Simulation summary

dicesium tin hexaiodide (space group #225)
functional: r²SCAN+rVV10
magnetic moment: 0.00 μB per formula unit

CrFeB₈ (space group #4)
functional: DFT (PBE)
magnetic moment per formula unit: 0.00 μB

V₂SSe₃ (space group #156)
functional: DFT (PBE)
remark: another spin order may be lower
magnetic moment per formula unit: 1.71 μB

Ba2ScWO6 (space group I4/mmm)
functional: r²SCAN+U
total spin moment: 0.00 μB/formula unit

SrCaNi₄F₁₂ (space group #12)
functional: DD-RSH-CAM
remark: another spin order may be lower
magnetic moment per formula unit: 8.00 μB

CrH3 (space group Pm-3m)
functional: optB86b-vdW+U
remark: another spin order may be lower
net moment per formula unit: 2.92 μB

Fe₅Si (space group #123)
functional: DFT (r2SCAN)
magnetic moment: 12.30 μB/formula unit

Sr2YSbO6 (space group Fm-3m)
functional: DFT (r2SCAN)
total magnetic moment: 0.00 μB/formula unit

braunite Mn₇SiO₁₂
functional: r²SCAN+D3
remark: D3 may have made this false
net moment: 29.0 μB/formula unit

Tl₃Pu₂HfS₆ (space group #12)
functional: r²SCAN+rVV10
net magnetic moment per f.u.: 11.00 Bohr magnetons

ZrPd₂Zn₃ (space group #99)
functional: DFT (r2SCAN)
net magnetic moment per f.u.: 0.64 Bohr magnetons

hexagonal Mn₅Si₃
functional: SCAN
net magnetic moment: 13.82 μB/formula unit

CaLa₂Se₄ (space group #122)
functional: r²SCAN+rVV10
magnetic moment: 0.00 μB/formula unit

Sr₂AlRhO₆ (space group #8)
functional: DFT (r2SCAN)
remark: the magnetic order is undecided
net moment: 0.00 μB/formula unit

barium tetrafluoroborate (space group #118)
functional: DFT (r2SCAN)
net magnetic moment: 0.00 μB per formula unit

Sc(NH₃)Br₃ (space group #2)
functional: DFT (r2SCAN)
magnetic moment: 0.00 μB/formula unit